Calculated properties

monoclinic KCoMnCl5 (C2/c, #15) by r²SCAN+U+rVV10 → c-axis hole effective mass 2.5 m_0, effective mass of holes in the b direction 9.9 m_0, effective hole mass m_h along the reciprocal axis a* 20 m_0
monoclinic BiPtF7 (P21/c, #14) by r2SCAN → effective mass of holes in the b direction 7.1 m_0, m_h at 13° to the (001) plane normal 11 m_0, valence-band hole effective mass at an angle of 13° to a 18 m_0
tetragonal C2HK5N4 (P4/ncc, #130) by r²SCAN+rVV10 → ab-plane hole mass 4.3 m_0, c-axis hole effective mass 23 m_0
trigonal Hg3HfSe2F6 (P-3m1, #164) by r2SCAN → ab-plane hole mass 3.2 m_0, c-axis hole effective mass 3.2 m_0
Rb2CeCl6 (P-3m1) by r²SCAN+rVV10 → ab-plane hole mass 3.4 m_0, c-axis hole effective mass 2.3 m_0
rhombohedral Na2LiNpI6 (R3, #146) by r²SCAN+rVV10 → ab-plane hole mass 12 m_0, c-axis hole effective mass 2.3 m_0
triclinic Li3WO4 (P-1, #2) by r²SCAN+U → effective hole mass 26° away from the [1−1−1] direction 1.8 m_0, effective hole mass 4° away from the [111] direction 4.1 m_0
Hg2OsF8 (P-1) by r2SCAN → effective hole mass 8° away from the [011] direction 1.6 m_0, effective hole mass 21° away from the [01−1] direction 19 m_0, valence-band hole effective mass at an angle of 11° to a 25 m_0
Rb3La2DySe6 (C2/m) by r²SCAN+rVV10 → hole effective mass along a 0.74 m_0, effective mass of holes in the b direction 0.74 m_0, m_h* (⊥ ab plane) 3.6 m_0
monoclinic C9H24Al2N2 (P2/c, #13) by r²SCAN+rVV10 → c-axis hole effective mass 11 m_0, effective mass of holes in the b direction 14 m_0
orthorhombic Ba2Ge2Te5 (Pna21, #33) by r²SCAN+rVV10 → c-axis hole effective mass 0.96 m_0, effective mass of holes in the b direction 1.1 m_0, hole effective mass along a 2.5 m_0
orthorhombic C5H2S4 (P212121, #19) by r²SCAN+rVV10 → hole effective mass along a 1.8 m_0, effective mass of holes in the b direction 2.6 m_0
monoclinic K2TlLaF8 (P2/m, #10) by r2SCAN → hole effective mass along a 3.1 m_0, effective mass of holes in the b direction 5.1 m_0
orthorhombic BaY2ZnO5 (Pnma, #62) by r2SCAN → effective mass of holes in the b direction 0.61 m_0, hole effective mass along a 0.98 m_0, c-axis hole effective mass 11 m_0
BaLu2CuO5 (Pnma) by r2SCAN → hole effective mass along a 8.7 m_0, effective mass of holes in the b direction 11 m_0, c-axis hole effective mass 30 m_0
monoclinic Sr2RhH7 (C2/c, #15) by r2SCAN → effective hole mass 5° away from the [10−1] direction 1.8 m_0, effective hole mass 26° away from the [101] direction 4.0 m_0, effective mass of holes in the b direction 17 m_0